Simulation summary

GeSbF5 in P1, No. 1 by r2SCAN and r2SCAN+rVV10 → max. EO coefficient rij 9.27 pm/V, (n³r)_max 42.6 pm/V, largest n³r divided by the dielectric constant along the field 5.32 pm/V
Ga7Te10 in R32, No. 155 by r2SCAN+rVV10 → electron DOS mass mde 3.0 m_e, conduction band effective density of states Nc at 300 K 1.3e+20 per cm³, splitting between the lowest and second-lowest conduction bands 0.01 eV, hole effective mass mh* 2.5 m_e, hole density-of-states effective mass 5.0 m_e, valence band effective density of states Nv at 300 K 2.8e+20 per cm³
RbLiOsCl6 in P312, No. 149 by r2SCAN+rVV10 → saturation magnetisation μ_0M_s 0.093 T
Lu4O4HF3 in Pm, No. 6 by r²SCAN → enthalpy of formation -3.71 eV/atom
Ca2Mg3Au2Al in Cm, No. 8 by r²SCAN → unscreened free-carrier plasma energy ħω_p 4.37 eV, lowest of the three principal unscreened plasma energies 3.55 eV, lowest plasmon frequency 10.74 eV, −Re(ε)/Im(ε) at a wavelength of 633 nm 0.60, solar absorptance αs (opaque) 31 %, luminous transmittance of a 10 nm thick film 30 %
CdSbP in C2, No. 5, point defect O_P by HSE → (0/+) thermodynamic transition level above the valence band edge 0.71 eV, donor ionization energy (0/+) 0.00 eV
Sn4SSe2Te in P2/m, No. 10 by r²SCAN → ⟨d⟩ from the Sn site to its 6 NNs 3.033 Å
SrTa2O6 (strontium metatantalate) in C2/m, No. 12 by r²SCAN → bulk elastic modulus 102 GPa
Ba2CaFeV2F14 in C2/c, No. 15 by r2SCAN+U shifted to the HSE06 gap → principal index of refraction at λ = 589 nm with vibration direction 37° from c 1.58, refractive index n at 36° from [100] (λ = 589 nm) 1.59, RI at 589 nm (along b) 1.59
Cu3POSe3 in Cm, No. 8 by HSE → calculated Eg 1.39 eV
Fe2P2O7 (ferrous pyrophosphate) in P2_1/c, No. 14 by r2SCAN+U → hole effective mass along the b axis 20 m_e
β-magnesium sulfate, point defect Li_Mg by r2SCAN with HSE06 band edges (remark: further charges may be stable) → 0–0 transition energy for electron capture starting from charge state 0 5.99 eV, E_rel (e⁻ capture at q = 0) 1.65 eV, average phonon energy ⟨ħω⟩ for electron trapping at a defect of charge 0 95 meV, lower-bound Huang-Rhys factor for capture of an electron by the defect with charge 0 17.5, classical energy barrier to non-radiative electron capture by the defect in charge state 0 2.84 eV, Eem (radiative e⁻ capture, initial charge 0) 4.34 eV
Co2Rh2Pt in C2/m, No. 12 by r²SCAN → saturation magnetisation μ_0M_s 1.08 T, spin polarization at the Fermi level -31 %
Ta3Nb2TiC6 in P1, No. 1, neutral point defect Va_Ta (site 3 of 3), supercell size: 24 atoms, reference: pure elements by MACE-MPA-0 (machine-learned potential) → energy of formation 5.22 eV
Nb2Mn3Pt4 in C2/m, No. 12 by r²SCAN → Vzz(Nb) 2.02 ×10²¹ V/m², asymmetry parameter η of the Nb EFG tensor 0.75, magnitude of e²qQ/h at the Nb site 15.6 MHz, position of the highest-frequency peak in the niobium NQR spectrum 2.48 MHz
KSrNb2O6F in Immm by r²SCAN → valence-band separation Ev1 − Ev2 0.04 eV